Computed values

ScSbTi4O11 [Cm, monoclinic] / DFT (PBEsol) / volume per atom: 12 Å³/atom
Sr2ZrTiO6 [Pm] / r2SCAN+rVV10 / volume per atom: 17 Å³/atom
Ag3SeF8 [C222, orthorhombic] / r2SCAN meta-GGA / volume per atom: 18 Å³/atom
Ti4Ge2N3 [R-3m, rhombohedral] / r2SCAN meta-GGA / volume per atom: 12 Å³/atom
thallium lanthanum selenide (TlLa4Se3) [I4/mmm, tetragonal] / r2SCAN meta-GGA / volume per atom: 30 Å³/atom
calcium indium oxide (Ca3In2O6) [Pmc21, orthorhombic] / r2SCAN meta-GGA / volume per atom: 13 Å³/atom
VFr3OF5 [I4mm, tetragonal] / r2SCAN+U / volume per atom: 22 Å³/atom
Mg3GaBi2 intermetallic [C2/m, monoclinic] / r2SCAN+rVV10 / volume per atom: 24 Å³/atom